Computed values

r2SCAN with HSE06 band edges gives Mg-site Co (CoMg) in ordered Mg0.8Hg0.2S (R3m, #160) (3a site at (0, 0, 0)) a (+1/0) CTL above the VBM of 0.16 eV and a (+1/0) CTL below the CBM of 2.12 eV.
r2SCAN+rVV10 with HSE06 band edges gives Er on Ca's site in SrCaMgSbAs (Cmc21) (remark: 4f levels left out) a (+1/0) CTL above the VBM of 1.54 eV and a (+1/0) CTL below the CBM of 0.02 eV.
r2SCAN with HSE06 band edges predicts that a Li monovacancy (VLi) in NbTa3Li4O12 (R3, #146) (3a site at (0, 0, 0.5)) has a (0/-1) CTL above the VBM of 0.94 eV and a (0/-1) CTL below the CBM of 4.24 eV.
HSE predicts that As-site Si (SiAs) in Ga2SrAs2 (P2/m, #10) (on the 2m position with fractional coordinates 0.45, 0, 0.25) has a (0/-1) CTL above the VBM of 0.01 eV and a (0/-1) CTL below the CBM of 0.81 eV.
HSE gives a Si monovacancy (VSi) in SnSrSi3O9 (P-6c2, #188) a (+2/+1) CTL above the VBM of 1.27 eV, a (+2/+1) CTL below the CBM of 4.45 eV, a (+1/0) CTL above the VBM of 1.72 eV, a (+1/0) CTL below the CBM of 4.00 eV, a (0/-1) CTL above the VBM of 2.77 eV and a (0/-1) CTL below the CBM of 2.96 eV.
r2SCAN+rVV10 with HSE06 band edges predicts that Sb-site Sn (SnSb) in antimony trisulfide (P-1, #2) (site multiplicity 2, Wyckoff letter i, coordinates 0.39, 0.37, 0.83) has a (+1/0) CTL above the VBM of 0.87 eV, a (+1/0) CTL below the CBM of 1.57 eV, a (0/-1) CTL above the VBM of 0.91 eV and a (0/-1) CTL below the CBM of 1.53 eV.
HSE predicts that interstitial H in wurtzite ZnS (P63mc) has a (+1/-1) CTL above the VBM of 2.23 eV and a (+1/-1) CTL below the CBM of 1.21 eV.
HSE predicts that Sr on Ag's site in AgScSe2 (P-3m1) has a (+1/0) CTL above the VBM of 1.50 eV and a (+1/0) CTL below the CBM of 0.02 eV.
HSE predicts that Cu vacancy in stannite Cu2CdSiTe4 (I-42m) has a (0/-1) CTL above the VBM of 0.04 eV and a (0/-1) CTL below the CBM of 1.25 eV.
r2SCAN+rVV10 with HSE06 band edges predicts that a H interstitial defect (H_i) in SiSeS (C2/m, #12) has a (+1/-1) CTL above the VBM of 1.77 eV and a (+1/-1) CTL below the CBM of 1.38 eV.
r²SCAN predicts that B on Ge's site next to interstitial H in zinc-blende SiGe (F-43m) (an ordered alloy) has a (0/-2) CTL above the VBM of 0.76 eV.
r2SCAN with HSE06 band edges predicts that vanadium-site Tb (Tb_V) in V3AlO9 (C2/c, #15) (8f lattice site located at 0.12, 0.1, 0.18) (remark: 4f levels left out) has a (-1/-2) CTL above the VBM of 2.43 eV and a (-1/-2) CTL below the CBM of 1.47 eV.
HSE predicts that O-site F (FO) in delafossite copper indium oxide has a (+1/0) CTL above the VBM of 1.59 eV and a (+1/0) CTL below the CBM of 0.10 eV.
r²SCAN predicts that the Hf-N pair (HfGa–NO) in beta-gallium oxide has a (+3/+2) CTL above the VBM of 0.01 eV, a (+2/+1) CTL above the VBM of 0.29 eV and a (+1/0) CTL above the VBM of 0.95 eV.
DD-RSH-CAM predicts that a Mg monovacancy (VMg) in Mg2Si2As3P (C2, #5) (remark: further charges may be stable) has a (+2/+1) CTL above the VBM of 0.23 eV, a (+2/+1) CTL below the CBM of 1.73 eV, a (+1/0) CTL above the VBM of 0.35 eV, a (+1/0) CTL below the CBM of 1.61 eV, a (0/-1) CTL above the VBM of 0.47 eV and a (0/-1) CTL below the CBM of 1.50 eV.
r²SCAN predicts that the La-Mg pair (LaHf–MgHf) in ferroelectric orthorhombic hafnium oxide (remark: the host may rearrange around La_Hf–Mg_Hf(+2); the host may rearrange around La_Hf–Mg_Hf(+1)) has a (+2/+1) CTL above the VBM of -0.25 eV.